Calculated properties

According to DFT (r2SCAN), AgLaSn (space group Pnma, orthorhombic) has a states at the Fermi level of 0.27 per eV per atom.
At the r2SCAN with HSE06 band edges level, a Ba vacancy defect (Vac$_{\mathrm{Ba}}$) in B$_{4}$Ba$_{2}$O$_{11}$Sc$_{2}$ (space group C2/c, monoclinic) (remark: further charges may be stable) shows a transition level above valence band (-1/-2) of 1.61 eV and a transition level below conduction band (-1/-2) of 3.71 eV.
At the DFT (r2SCAN) level, Ag2SiSeTe2 (space group Cmc21) (-1.6% biaxial strain in the (100) plane) shows a lattice constant a of 13.39 Å, a lattice constant b of 7.385 Å, a lattice constant c of 6.796 Å, a density of 5.711 g/cm³, a mean distance to the nearest neighbour of 2.499 Å and a shortest distance from Si to its first shell of neighbours of 2.349 Å.
According to DFT (r2SCAN), Bi$_{2}$O$_{7}$Si$_{2}$ (space group C2/m, monoclinic) has a volume of 13.9 Å³ per atom.
According to DFT (r2SCAN), Co$_{2}$In$_{3}$Y$_{3}$ (space group C2/m, monoclinic) has a field gradient Vzz (Co) of 2.92 ×10²¹ V/m², a field gradient's asymmetry (Co) of 0.44, a quadrupole coupling size (Co) of 29.6 MHz and a highest NQR line (Co) of 6.22 MHz.
According to DFT (r2SCAN), a neutral Sn vacancy defect (Vac$_{\mathrm{Sn}}$) in Ru$_{4}$Sn$_{6}$Y (space group I-42m, tetragonal) (site 8i at 0.17 0.17 0.71, Sn-rich) has a defect formation energy of 2.99 eV.
According to r2SCAN+U, MnSe2O5 (space group C2/c) has an isochoric specific heat at 298 K of 0.531 J/(g K).
At the r2SCAN with HSE06 band edges level, B vacancy in ScIn(BO3)2 (space group R-3) (in the growth that favours it most) shows a formation energy with Fermi level in mid gap of 4.32 eV.
According to DFT (r2SCAN), PdPtRh (space group P3m1, trigonal) has an electrons per atom (filled shells, Rh 4d) of 8.1, a band centre from the Fermi level (filled shells, Rh 4d) of -2.72 eV, an electrons per atom (filled shells, Pd 4d) of 9.2, a band centre from the Fermi level (filled shells, Pd 4d) of -2.91 eV, an electrons per atom (filled shells, Pt 5d) of 8.9 and a band centre from the Fermi level (filled shells, Pt 5d) of -3.54 eV.
According to DFT (r2SCAN), a (001) slab of OSeU (space group P4/nmm, tetragonal) (Se-terminated, with U beneath) has an outer atoms move out from slab middle (Se) of 0.08 Å.
According to DFT (r2SCAN), CMo$_{4}$Ni$_{2}$ (space group Fd-3m, cubic) has an absorption of a small sphere in water (400 to 700 nm) of 9.1 μm²/μm³ and an absorption of a small sphere in water (700 to 1350 nm) of 3.0 μm²/μm³.
According to HSE06 with spin–orbit coupling, electrons in K3Nb(O2)4 (space group I-42m) has a Seebeck coefficient at 900 K (doping 1e+18 per cm³) of -741 μV/K, a Seebeck coefficient at 900 K (doping 1e+19 per cm³) of -542 μV/K, a Seebeck coefficient at 900 K (doping 1e+20 per cm³) of -344 μV/K and a Seebeck coefficient at 900 K (doping 1e+21 per cm³) of -147 μV/K.
According to DFT (r2SCAN), the Al-N pair (Al$_{\mathrm{Si}}$–N$_{\mathrm{O}}$) in N$_{2}$OSi$_{2}$ (space group Cmc2$_{1}$, orthorhombic) has a binding energy (positive if they attract) (Al_Si(0) + N_O(0) → Al_Si–N_O(0)) of 0.21 eV, a binding energy (positive if they attract) (Al_Si(-1) + N_O(0) → Al_Si–N_O(-1)) of -0.33 eV and a binding energy (positive if they attract) (Al_Si(-1) + N_O(-1) → Al_Si–N_O(-2)) of -1.68 eV.
According to DFT (r2SCAN), the (001) surface of SrAlSiN3 (space group P21) has a surface energy of 1.45 J/m².
At the DFT (r2SCAN) level, TiFe3 (space group Fm-3m) shows an energy of formation of -0.12 eV per atom.
According to PBEsol+DMFT, CaMn$_{2}$O$_{5}$ (space group Pmmn, orthorhombic) (+3% uniaxial strain along [001]) has a largest lasting moment of a d shell in the paramagnet of 2.881 μB and a largest instantaneous moment of a d shell of 3.094 μB.
According to DFT (r2SCAN), rock-salt YSb (space group Fm-3m) has a plasma energy of 2.1 eV, a root mean square Fermi speed of 0.69 ×10⁶ m/s, a coupling weighted logarithmic mean phonon energy of 15 meV, a coupling weighted root mean square phonon energy of 18 meV, a lambda times mean square phonon energy of 27 meV² and a phonon energy below which half of lambda lies of 19 meV.
According to PBEsol+DMFT, Ag$_{3}$Mn$_{3}$O$_{4}$ (space group R-3m, rhombohedral) (remark: not the ground state) has a largest lasting moment of a d shell in the paramagnet of 4.642 μB and a largest instantaneous moment of a d shell of 4.682 μB.
According to hybrid DFT (HSE06), Cl$_{2}$Cs$_{2}$I$_{2}$Sn (space group I4/mmm, tetragonal) (+0.8% biaxial strain in the (100) plane) has a volume of 44.5 Å³ per atom.
According to DFT (r2SCAN), Ga2CuAsSe2 (space group #119) has a highest mode slope of 4.3 cm-1/GPa, a highest mode Gruneisen parameter of 1.12, a least Gruneisen parameter of modes from 50 cm-1 of -0.6 and a bulk modulus of 70 GPa.
At the LAK level, Nb$_{2}$Pt$_{3}$ (space group Immm, orthorhombic) (remark: doubtful: it includes the strain energy of another functional's geometry) shows an energy of formation of -0.68 eV per atom.
At the r2SCAN+rVV10 level, Br$_{4}$HgTl$_{2}$ (space group C2/m, monoclinic) shows a mean electron mass of 0.69 electron masses.
At the DFT (PBEsol) level, Ge$_{2}$La$_{2}$N$_{2}$PdPt (space group P-4m2, tetragonal) (+1.6% uniaxial strain along [110]) shows a volume of 17.3 Å³ per atom.
According to DFT (r2SCAN), AsMo (space group P-6m2, hexagonal) has an energy of formation of -0.27 eV per atom.